Calculated properties

r²SCAN+U gives BaNi<sub>4</sub>O<sub>8</sub> (space group No. 166) a volume of the unit cell (hexagonal axes) of 532.4 Å³ and a number of atoms in the cell of 39.

rVV10 predicts that VSn<sub>2</sub>S<sub>6</sub> (space group No. 148) has a unit cell volume (hexagonal axes) of 588.2 Å³, a number of formula units Z of 3 and a volume per atom of 21.79 Å³.

r²SCAN+rVV10 gives Cd<sub>4</sub>SnGe<sub>2</sub>SiAs<sub>8</sub> (space group No. 1) a unit cell volume (16 atoms) of 405.4 Å³.

DFT-PBE gives Sr<sub>2</sub>BiNbO<sub>6</sub> (space group No. 123) a volume of the conventional unit cell of 155.9 Å³ and a number of atoms in the cell of 10.

DFT (LDA) predicts that CuPt-ordered In2AsSb (space group R3m) has a volume of the unit cell (hexagonal axes) of 361.6 Å³, a number of formula units Z of 3 and a volume per atom of 30.14 Å³.

DFT-r2SCAN gives La2ScAlO6 (space group P4/mmm) a volume of the conventional unit cell of 121.1 Å³, a number of atoms in the cell of 10 and a volume per atom of 12.11 Å³.

PET-OMat-S+D3(BJ) (machine-learned potential) gives Ga<sub>7</sub>As<sub>3</sub>PSb<sub>3</sub> (space group No. 1) a unit cell volume of 347.8 Å³ and a number of formula units Z of 1.

DFT-r2SCAN gives B5N2Sb3 (space group Cm) a conventional cell volume (Z = 2) of 260.6 Å³ and a volume per atom of 13.03 Å³.

DFT-HSE06 gives Ca9Sc2O12 (space group P-3m1) a unit cell volume (23 atoms) of 318.6 Å³.

DFT-HSE06 gives MgHgZn2S4 (space group P-4m2) a cell volume V of 176.3 Å³, a number of formula units Z of 1 and a volume per atom of 22.04 Å³.

PET-OMat-S (machine-learned potential) gives RbMg4P2As (space group P4/mmm) a volume of the unit cell of 203.6 Å³ and a number of formula units Z of 1.

DFT-HSE06 predicts that Fe<sub>3</sub>(PO<sub>4</sub>)<sub>2</sub> (space group No. 14) has a unit cell volume (26 atoms) of 339.6 Å³.

bond-order (force field) gives ZnTe (space group F-43m) a unit cell volume (Z = 4) of 219.1 Å³.

DFT-r2SCAN gives Ba<sub>3</sub>P (space group No. 193) a unit-cell volume of 472.3 Å³, a number of formula units Z of 2 and a volume per atom of 59.03 Å³.

DFT-PBEsol gives NbW3 (space group Immm) a unit cell volume of 128.5 Å³ and a number of atoms in the cell of 8.

r²SCAN+rVV10 gives ZnInGaSe<sub>4</sub> (space group No. 82) a volume of the conventional unit cell (Z = 2) of 356.7 Å³ and a volume per atom of 25.48 Å³.

PBE+D3 gives CeNi<sub>2</sub>Al<sub>3</sub> (space group No. 191) a unit-cell volume (Z = 1) of 94.56 Å³.

PET-MAD-S 1.6 (machine-learned potential) predicts that V<sub>5</sub>S<sub>4</sub> (space group No. 87) has a conventional cell volume of 252.9 Å³ and a number of atoms in the cell of 18.

MACE-MPA-0 (machine-learned potential) gives ScAlO<sub>3</sub> (space group No. 8) a conventional cell volume of 228.5 Å³ and a number of formula units Z of 4.

DFT-r2SCAN gives TaV<sub>3</sub>P<sub>4</sub> (space group No. 164) a cell volume (Z = 1) of 111.5 Å³.

DFT-PBE gives CaCu<sub>2</sub>O<sub>3</sub> (space group No. 59) a unit cell volume (12 atoms) of 153.7 Å³ and a volume per atom of 12.81 Å³.

r²SCAN+rVV10 predicts that CoCl2 (space group Cmce) has a unit cell volume (12 atoms) of 248.9 Å³.

DFT-r2SCAN gives Hf<sub>3</sub>Zr<sub>2</sub>N<sub>5</sub> (space group No. 166) a unit cell volume (hexagonal axes, 30 atoms) of 352.0 Å³ and a volume per atom of 11.73 Å³.

DFT (LDA) predicts that Mg<sub>3</sub>ZnO<sub>4</sub> (space group No. 221) has a unit-cell volume (8 atoms) of 72.92 Å³.

MACE-MPA-0 (machine-learned potential) predicts that tetragonal rutile VO<sub>2</sub> has a volume of the unit cell (Z = 2) of 62.05 Å³.

DFT-HSE06 gives ZnHfO3 (space group R-3) a cell volume (hexagonal axes, 30 atoms) of 346.5 Å³ and a volume per atom of 11.55 Å³.

r²SCAN+U gives KMnAs2O7 (space group P-1) a cell volume (Z = 2) of 315.5 Å³ and a volume per atom of 14.34 Å³.

r²SCANh predicts that Lu<sub>2</sub>BiO<sub>4</sub>Br (space group No. 38) has a unit cell volume (Z = 2) of 276.2 Å³.

DFT-PBEsol predicts that Li<sub>6</sub>Sr<sub>2</sub>HgO<sub>6</sub> (space group No. 148) has a conventional cell volume (hexagonal axes) of 512.1 Å³ and a number of atoms in the cell of 45.

r²SCAN+rVV10 predicts that LiBa2Pd (space group R3m) has a unit-cell volume (hexagonal axes, 12 atoms) of 444.6 Å³.

optB86b-vdW gives NaMgSb (space group No. 166) a unit-cell volume (hexagonal axes, Z = 6) of 510.5 Å³.

DFT-PBE gives FeSi-type RuSi (space group No. 198) a conventional cell volume (8 atoms) of 106.2 Å³.